First-principles data

rhombohedral ZnMn₂N [R3m, no. 160]
functional: DFT-r2SCAN
energy above hull: 49 meV/atom
cohesive energy: 3.54 eV/atom
states at Fermi level: 0.30 per eV per atom
unenhanced Sommerfeld coefficient: 2.88 mJ/(mol K²)
density: 6.53 g/cm³

tetragonal CuRu₄ [I4/m, no. 87]
functional: PBEsol+DMFT
electronic heat capacity coefficient γ: 18.130 mJ/(mol K²)

orthorhombic TaInBa₄O₈ [Cmmm, no. 65]
functional: r²SCAN, harmonic
ratio of the lowest phonon gap's upper edge to its lower (1 if there is no gap) by r2SCAN: 1.03
zero-point energy by r2SCAN: 48.0 meV per atom
vibrational entropy at 298 K by r2SCAN: 388 J/(mol K)

non-crystalline Ga₀.₄₃Sn₀.₄₂Zn₀.₀₉Al₀.₀₆O₁.₆₆₅
functional: r²SCAN+rVV10
remark: a learned potential made the glass
vibrational entropy at 300 K: 2.31 k_B per atom
zero-point energy: 70.4 meV/atom

orthorhombic Zn₁₀Ni₂La [Fmmm, no. 69]
functional: DFT-r2SCAN
energy above hull: 69 meV/atom
cohesive energy: 2.39 eV/atom
states at Fermi level: 0.41 per eV per atom
unenhanced Sommerfeld coefficient: 12.5 mJ/(mol K²)
density: 7.72 g/cm³

hexagonal Co₂ScC [P6₂22, no. 180]
functional: PBEsol+DMFT
electronic heat capacity coefficient γ: 9.624 mJ/(mol K²)

Sr2Pt4GeSi3 [P-4m2]
functional: DFT-r2SCAN
energy above hull: 27 meV/atom
cohesive energy: 5.36 eV/atom
states at Fermi level: 0.41 per eV per atom
unenhanced Sommerfeld coefficient: 9.7 mJ/(mol K²)
density: 9.91 g/cm³
formation energy with spin-orbit coupling: -0.923 eV/atom

tetragonal Rh₂RuLaB [P4/mmm, no. 123]
functional: DFT-r2SCAN
energy above hull: 104 meV/atom
cohesive energy: 5.99 eV/atom
states at Fermi level: 0.68 per eV per atom
unenhanced Sommerfeld coefficient: 8.05 mJ/(mol K²)
density: 9.83 g/cm³

AlB2 [P6/mmm]
functional: PET-OMAD-S (machine-learned potential)
entropy at 298.15 K: 35.52 J/(mol K)
measured: standard entropy 34.73 J/(mol K) (298.15 K)

tetragonal CaSeO₄ [I4₁/a, no. 88]
functional: DFT-PBEsol
mean linear thermal expansion coefficient at 300 K: 14.20 10⁻⁶/K
mean Grüneisen parameter at 300 K: 1.436
heat capacity at constant pressure at 300 K: 113.58 J/(mol K)
entropy at 298.15 K: 114.78 J/(mol K)

Rh3As2 [P-3m1]
functional: PBEsol+DMFT
electronic heat capacity coefficient γ: 20.670 mJ/(mol K²)

monoclinic Mg₃K₂S₄ [P2/c, no. 13], element: K
functional: a learned potential, harmonic, on a structure that the potential relaxed and DFT didn't
ratio of the lowest phonon gap's upper edge to its lower (1 if there is no gap) by a learned potential: 1
zero-point energy by a learned potential: 39.1 meV per atom
vibrational entropy at 298 K by a learned potential: 275.4 J/(mol K)
mean frequency of K's vibrations by a learned potential: 91 cm⁻¹

trigonal Pd₂Pt [P3̄m1, no. 164], biaxial ε∥ = +3%, (0001) plane
functional: PBEsol+DMFT
electronic heat capacity coefficient γ: 12.279 mJ/(mol K²)

monoclinic Sn₅Ni₂Mg₄ [P2/m, no. 10]
functional: DFT-r2SCAN
energy above hull: 139 meV/atom
cohesive energy: 3.03 eV/atom
states at Fermi level: 0.34 per eV per atom
unenhanced Sommerfeld coefficient: 8.7 mJ/(mol K²)
density: 5.87 g/cm³
formation energy with spin-orbit coupling: -0.081 eV/atom

hexagonal Nb₃AsS₃ [P6₃/m, no. 176]
functional: DFT-r2SCAN
energy above hull: 55 meV/atom
cohesive energy: 5.56 eV/atom
states at Fermi level: 0.32 per eV per atom
unenhanced Sommerfeld coefficient: 5.25 mJ/(mol K²)
density: 5.26 g/cm³

VCoGe2 [P4/nmm]
functional: PBEsol+DMFT
electronic heat capacity coefficient γ: 10.196 mJ/(mol K²)